According to r2SCAN+rVV10, trigonal KPbDyBr₆ in P3̄1c, No. 163 has a volume of the conventional unit cell of 657.5 Å³ and a number of atoms in the cell of 18.

At the r2SCAN level, RbPoF5 in I4mm shows a volume of the conventional unit cell of 451.5 Å³ and a number of formula units Z of 2.

At the PBE+U level, orthorhombic CsCoCrF₇ in Cmcm, No. 63 shows a volume of the conventional unit cell (Z = 4) of 635.2 Å³.

At the r2SCAN+rVV10 level, triclinic In₃₁MoSe₄₀S₈ in P1, No. 1 shows a volume of the conventional unit cell of 2000 Å³, a number of atoms in the cell of 80 and a volume per atom of 25.00 Å³.